Formula, Space group, System, Theory, Remark, Result
LiSbO2, P2_1/c, -, r²SCAN+rVV10, -, exfoliation energy 17.4 meV/Å²; exfoliation energy 29 meV/atom; layer ionisation energy 5.72 eV
chalcopyrite BeSiAs2, -, -, ensemble Monte Carlo (on r²SCAN's valleys corrected by HSE06), -, drift velocity of electrons at 100 kV/cm 1.14 10⁷ cm/s
In2Al3As4Sb, Cm, -, MACE-MPA-0 (machine-learned potential), without LO-TO splitting, highest zone-center phonon 331 cm-1
BaMn2Sn2, I4/mmm, +1.5% [100]/[001] shear strain, r2SCAN, -, lowest optical phonon at the zone centre (negative if imaginary) 40.92 cm⁻¹
Ca2PtTe4O10Cl2, P-1, -, r2SCAN, -, mean Bader basin volume (Ca) 12.2 Å³; mean Bader basin volume (Pt) 19.3 Å³; mean Bader basin volume (Te) 19.2 Å³; mean Bader basin volume (Cl) 30.7 Å³; mean Bader basin volume (O) 14.5 Å³
KFeO(CO3), P2_1/c, -, r²SCAN+U, -, largest atomic moment 3.88 μB; magnetisation 0.00 T; lead of parallel spins over the best other order -158.4 meV per magnetic atom
CoSnAs, P2_1/c, -, r2SCAN, -, states at the Fermi level per eV per atom of its element (Co 3d) 0.58; states at the Fermi level per eV per atom of its element (Sn 5s) 0.027; states at the Fermi level per eV per atom of its element (Sn 5p) 0.31; states at the Fermi level per eV per atom of its element (As 4s) 0.032; states at the Fermi level per eV per atom of its element (As 4p) 0.33
BaSrCuAl, R3m, -, r²SCAN+rVV10, -, quadrupole coupling size (Cu) 23.2 MHz; highest NQR line (Cu) 11.6 MHz
Sr2Ag3Al, Cm, cell parameters taken from Sr2Zn3Al, N12, -, theoretical band gap 0.00 eV
TbRh3C, Pm-3m, -, r2SCAN, -, volume 14.3 Å³/atom
glassy Ta2O5, -, interstitial Ti (Ti_i), HSE06, this method missed its lab check; a learned potential made the glass, standard deviation over sites of the vertical level above valence band (charge +4 to +3) 0.35 eV; standard deviation over sites of the vertical level above valence band (charge +3 to +4) 0.38 eV; standard deviation over sites of the vertical level above valence band (charge +2 to +3) 0.45 eV
amorphous SiO2/HfO2 with an oxide layer of 75% Sm and 25% Dy, -, -, r2SCAN, a learned potential made the glass, threshold shift -0.365 V; added thickness 2.74 Å; energy per cation from its crystalline oxide -0.201 eV
MnRhIrAl, F-43m, -, r2SCAN, -, plasma frequency 4.37 eV; rms Fermi velocity 4.73 ×10⁵ m/s; resistivity times mean free path 12.8 ×10⁻¹⁶ Ω m²
V2Ni3Ge, P6_3/mmc, -, r²SCAN + spin-orbit coupling, -, spin magnetisation 0.65 T
IrZn4, Im-3m, -, r2SCAN, -, "electrons per atom (filled shells, Ir 5d) 8.7; band centre from the Fermi level (filled shells, Ir 5d) -2.47 eV; electrons per atom (filled shells, Zn 3d) 10; band centre from the Fermi level (filled shells, Zn 3d) -6.84 eV"
C30H28N2NiS4, P-1, -, r²SCAN+rVV10, -, electron density of states mass 15 m_e; effective density of conduction states at 300 K 1.5e+21 per cm³; distance to the next conduction band 0.18 eV; hole mass 43 m_e; hole density of states mass 15 m_e; effective density of valence states at 300 K 1.5e+21 per cm³
BiGeF5, P1, -, r2SCAN, signs depend on the cell's orientation, Pockels coefficient (r62) -6.97 pm/V; Pockels coefficient (r33) 4.97 pm/V; Pockels coefficient (r21) -4.64 pm/V; Pockels coefficient (r53) -4.26 pm/V; Pockels coefficient (r11) -3.94 pm/V; Pockels coefficient (r31) -2.60 pm/V
MgCu2Zn3, P6/mmm, -, r²SCAN+SOC, -, density of states within about 0.2 eV of the Fermi level 0.258 states/eV per atom
YScPt2Ga2, P-3m1, -, r2SCAN, -, phonon energy below which half of the resistivity at 77 K lies 7.4 meV
dicobalt silicide, Pnma, isolated Rh impurity, r2SCAN, it replaces Co, heat of solution at saturation 0.40 eV; change of volume 5.0 Å³ per solute atom
AgMgGaTe3, Cm, -, HSE06 + spin-orbit coupling, -, "undoped Seebeck coefficient (best conducting, 600 K) -164 μV/K; undoped Seebeck coefficient (best conducting, 900 K) -146 μV/K; undoped Seebeck coefficient (second, 600 K) -495 μV/K; undoped Seebeck coefficient (second, 900 K) -314 μV/K; undoped Seebeck coefficient (third, 600 K) -890 μV/K; undoped Seebeck coefficient (third, 900 K) -612 μV/K"
Ni2Rh9Pt, P4/mmm, -, r2SCAN, -, formation energy 0.01 eV/atom
PdGeO4, C2/m, "Pd monovacancy (V_Pd), μ_i fixed by the host's decomposition phases", r²SCAN+rVV10 with HSE06 band edges, -, formation energy with Fermi level in mid gap 4.95 eV
CrRuRhGa, F-43m, -, r2SCAN, -, nearest neighbours (Cr–Rh) 2.59 Å; nearest neighbours (Cr–Ru) 2.59 Å; nearest neighbours (Ru–Ga) 2.59 Å
NaHS, R3m, -, HSE06, -, theoretical band gap 4.38 eV
Rb2MnBr2Cl2, Immm, -, HSE06, -, sizes of the largest moments within atomic spheres (Mn) 4.45 μB
KOsOCl4, -, "Rb incorporated on the K sublattice in a sheet, 1 of 4 replaced", mBEEF, doubtful, net spin moment of the cell 2.667 μB
GaAl2P3, Cc, electrons as charge carriers, HSE06 + spin-orbit coupling, -, Seebeck coefficient at 300 K (doping 1e+18 per cm³) -470 μV/K; Seebeck coefficient at 300 K (doping 1e+19 per cm³) -276 μV/K; Seebeck coefficient at 300 K (doping 1e+20 per cm³) -108 μV/K; Seebeck coefficient at 300 K (doping 1e+21 per cm³) -31 μV/K
CaPt4Au(1 1 0) slab, F-43m, a half layer of Pt termination above CaPt2Au, r2SCAN, -, outer atoms move out from slab middle (Pt) -0.07 Å
Cs2VBr4F2, C2/m, -, r²SCAN+U+rVV10 shifted to the HSE06 gap, -, refractive index at 589 nm (at 50° from a) 1.82; refractive index at 589 nm (along b) 2.05; refractive index at 589 nm (at 37° from c) 2.07
BaMg5Ga2, Immm, -, r2SCAN, -, shear modulus 27.2 GPa; Young's modulus 66.3 GPa; Poisson ratio 0.22; density 3.30 g/cm³; hydrostatic bulk modulus 39.4 GPa; universal anisotropy index 0.90
MgCd2HgSSe3, Pm, -, r²SCAN+SOC, -, formation energy -0.82 eV/atom